DFT results

Within PBEsol, BaZnAg2Ga in I4mm, no. 107 is found to have a cell volume of 224.5 Å³, a number of atoms in the cell of 10 and a volume per atom of 22.45 Å³. Zn3CdAs8 in P-3m1, no. 164 was studied in r2SCAN, where its cell volume (12 atoms) equals 236.1 Å³ and its volume per atom equals 19.67 Å³. Within PBEsol, IrPtNi2Al4 in I4mm, no. 107 is found to have a cell volume of 207.0 Å³ and a number of formula units Z of 2. ScAgS2 in P-42_1m, no. 113 was studied in PET-OMat-S (machine-learned potential), where its cell volume (Z = 2) equals 155.5 Å³. Tl2LiAgBr2Cl2 in Pmm2 was studied in vdW-DF-cx, where its cell volume (Z = 1) equals 218.9 Å³ and its volume per atom equals 27.36 Å³. Within r2SCAN+D3(BJ), Bi2S2BrI in Pmm2, no. 25 is found to have a cell volume of 197.7 Å³ and a number of formula units Z of 1. Within r2SCAN+U+rVV10, Ti2IBr2Cl in Pmn2_1, no. 31 is found to have a cell volume of 346.4 Å³ and a number of formula units Z of 2. Pd2Ge in P6_3/mmc, no. 194 was studied in rev-vdW-DF2, where its cell volume (Z = 2) equals 92.25 Å³ and its volume per atom equals 15.38 Å³. Within r2SCAN, Mn2Pd6Pt in C2/m, no. 12 is found to have a cell volume of 268.0 Å³, a number of formula units Z of 2 and a volume per atom of 14.89 Å³. MgZnO2 in P3m1, no. 156 was studied in r2SCAN, where its cell volume equals 47.24 Å³ and its number of formula units Z equals 1. Within PBEsol, SrMnSi in P4/nmm, no. 129 is found to have a cell volume (6 atoms) of 139.0 Å³ and a volume per atom of 23.16 Å³. Within r2SCAN, In2AlGaB2N6 in P1, no. 1 is found to have a cell volume (12 atoms) of 133.8 Å³ and a volume per atom of 11.15 Å³. Within rSCAN, YGa2 in P6/mmm is found to have a cell volume of 62.27 Å³ and a number of formula units Z of 1. BaMgLa2O5 in Immm, no. 71 was studied in r2SCAN+D3(BJ)-ATM, where its cell volume (Z = 2) equals 278.0 Å³. Within r2SCAN, Sr2LaLuF10 in C2 is found to have a cell volume (28 atoms) of 396.0 Å³. Co2NiGe2 in R3m, no. 160 was studied in optPBE-vdW, where its cell volume (hexagonal axes, 15 atoms) equals 185.6 Å³. 1T-PtTe2 was studied in rev-vdW-DF2, where its cell volume equals 78.88 Å³ and its number of atoms in the cell equals 3. NiCu3Ag2 in P-3m1, no. 164 was studied in LDA, where its cell volume equals 75.93 Å³ and its number of formula units Z equals 1. Within PBEsol, Sc2OsIr in Fm-3m, no. 225 is found to have a cell volume (16 atoms) of 257.1 Å³. Fe2PtNi4 in Imm2, no. 44 was studied in r2SCAN, where its cell volume (14 atoms) equals 164.5 Å³ and its volume per atom equals 11.75 Å³. Na6Ca3U2O12 in C2 was studied in r2SCAN+rVV10, where its cell volume equals 642.2 Å³ and its number of formula units Z equals 2. RbSrSb in P4/nmm was studied in r2SCAN, where its cell volume (Z = 2) equals 277.1 Å³. FeHfSb2 in P-3m1, no. 164 was studied in PBEsol, where its cell volume (Z = 1) equals 80.03 Å³. HgCd11Zn11BeO24 in P1, no. 1 was studied in B3LYP, where its cell volume equals 679.2 Å³ and its number of atoms in the cell equals 48. Within HSE06, Y2S2Se in Immm, no. 71 is found to have a cell volume of 276.2 Å³ and a number of atoms in the cell of 10. Within r2SCAN, AcPa9O20 in P-1, no. 2 is found to have a cell volume (30 atoms) of 419.4 Å³. Within r2SCAN, IrCu48Sn15 in Fmm2, no. 42 is found to have a cell volume (Z = 4) of 3566 Å³. Within SevenNet-l3i5 (machine-learned potential), H2GeMoO6 in R-3 is found to have a cell volume (hexagonal axes) of 253.0 Å³ and a number of atoms in the cell of 30. Sc2InAl3N6 in P3m1, no. 156 was studied in r2SCAN+rVV10, where its cell volume (Z = 1) equals 119.8 Å³ and its volume per atom equals 9.980 Å³. Sn2GeSiO8 in C2/m, no. 12 was studied in MACE-MPA-0 (machine-learned potential), where its cell volume equals 255.5 Å³ and its number of formula units Z equals 2. Within r2SCAN+U, K2CoMnF6 in P4/mmm, no. 123 is found to have a cell volume (10 atoms) of 140.6 Å³ and a volume per atom of 14.06 Å³. Within r2SCAN, Mg2Pt2SnSi in Pmc21 is found to have a cell volume of 213.6 Å³, a number of formula units Z of 2 and a volume per atom of 17.80 Å³.